First-principles data

| Compound | Symmetry | Theory | Result |
|---|---|---|---|
| orthorhombic LaY$_3$Ga$_2$ | Pmc2$_1$ | r²SCAN | ρ × λ (worst axis) 70.1 ×10⁻¹⁶ Ω m²; transport spin polarisation 76 % |
| tetragonal LaMnFeP$_2$ | I$\bar{4}$m2 | r²SCAN | ρ × λ (worst axis) 54.2 ×10⁻¹⁶ Ω m² |
| tetragonal La$_5$Ru$_2$Sn | I4/mcm | r²SCAN | ρ × λ (worst axis) 28.0 ×10⁻¹⁶ Ω m² |
| monoclinic AlSi$_2$Te$_6$ | C2/c | r2SCAN+rVV10 | ρ × λ (worst axis) 504 ×10⁻¹⁶ Ω m² |